{"formula": "Ni2Si3", "sg": "P63/mmc", "case": "compare: mixture", "xc": "RPBE against the same mixture relaxed again", "E_RPBE(compound) − E_RPBE(competing-phase mixture) [meV atom⁻¹]": 16}